Simulation summary

Compound, Symmetry, Theory, Mean longitudinal polar phonon [meV]
Sr2Ti7O16, R-3, r²SCAN, 75
wurtz-stannite AgCd2GaS4, -, r²SCAN, 35
monoclinic LaIn3S6, P21/m, r²SCAN, 32
Bi12TiO20, I23, r²SCAN, 45